Calculated properties

| Formula | Space group | Case | measured | Functional | Calculated E_gap [eV] |
|---|---|---|---|---|---|
| triclinic C20H18N4 | P-1, triclinic | - | - | HSE06 | 2.80 |
| hexagonal ZnLiHf | P-6m2, hexagonal | in the unit cell of HfCuZn | - | HSE03 | 0.00 |
| triclinic Cr2SnV3P6O24 | P1, triclinic | - | - | HSE06 | 0.53 |
| orthorhombic NaNCO | Cmcm, orthorhombic | - | - | HSE06 | 6.18 |
| monoclinic SnCs2P2Se6 | P21/c, monoclinic | - | band gap 2.06 eV (monoclinic) | r²SCAN0 | 3.79 |
| cubic PdNa2H6 | Fm-3m, cubic | - | - | HSE06 | 3.85 |
| rhombohedral RhRbF6 | R-3, rhombohedral | - | - | r2SCAN | 0.37 |
| rhombohedral KClF6 | R-3m, rhombohedral | +1.6% (11-20) biaxial strain | - | vdW-DF3-opt1 | 3.39 |
| orthorhombic PbHfGe2O8 | Pmmm, orthorhombic | - | - | evGW0@r²SCAN | 1.97 |
| monoclinic Ir5Al3Mn2Be2Se16 | P2/m, monoclinic | - | - | HSE06 | 1.64 |
| monoclinic Mo2S3 | P21/m, monoclinic | +2.25% equibiaxial strain in (001), other strain components zero | - | PBEsol | 0.00 |
| orthorhombic Al5Ni2Ce | Immm, orthorhombic | - | - | r2SCAN | 0.00 |